Crystal, Space group, Case, Functional, Result, measured
Ti₂Mn₄Pd₂Au, I4/mmm, -, r2SCAN meta-GGA, D_calc 8.69 g/cm³; decomposition energy (negative if stable) 30 meV per atom; crystal binding energy relative to isolated atoms 4.15 eV/atom; density of states at the Fermi level 0.46 per eV per atom, -
farringtonite-type Co3(PO4)2, P21/c, -, r2SCAN+U, ΔEf -2.04 eV/atom, -
ZnSe, -, biaxially strained by +1.5% in the (001) plane, PW91, calculated VBM–CBM gap 1.02 eV, ZnSe (F-43m): band gap = 2.7 eV (p-type)
NiCoF₆, R3̄, -, r2SCAN meta-GGA, calculated Eg (direct) 0.49 eV, -
Rb3CrN3, C2/m, temperature: 300, r2SCAN meta-GGA, "LTC in the direction of easiest heat flow at 300 K from the phonon Boltzmann equation at the r2SCAN level 1.38 W/(m K); lattice thermal conductivity along the least conductive direction at 300 K (BTE, r2SCAN) 0.79 W/(m K); lattice thermal conductivity anisotropy ratio κ_max/κ_min at 300 K (BTE, r2SCAN) 1.74; isotope-pure κph at T = 300 K, averaged over directions (BTE, r2SCAN) 1.08 W/(m K); r2SCAN BTE mode-averaged phonon linewidth normalized by frequency at 300 K 4.4 %; r2SCAN BTE coherent share of κ_lat at 300 K 16 %", -
SrNbO₃, Pnma, -, "PBEsol+DMFT at 600 K, paramagnetic", "DMFT mass enhancement 1.3; γ per formula unit (DMFT) 5.3 mJ/(mol K²); largest equal-time local moment along one axis in DMFT 1.49 μB; largest long-time local moment (z component, paramagnetic DMFT) 0.2 μB; DMFT gap in the paramagnetic phase 0.0 eV", -
GdOsSi, P4/nmm, -, r2SCAN meta-GGA, D_calc 10.51 g/cm³; crystal binding energy relative to isolated atoms 6.31 eV/atom; density of states at the Fermi level 0.55 per eV per atom, -
CaMg₂As₂, P3̄m1, -, PET-OMat-S (machine-learned potential), direction-averaged lattice contribution to the thermal conductivity at 300 K 5.366 W/(m K); κL perpendicular to c at 300 K 5.674 W/(m K); lattice thermal conductivity κL along c at 300 K 4.750 W/(m K); lattice thermal conductivity (κxx + κyy + κzz)/3 at 300 K with one isotope per element 5.427 W/(m K), -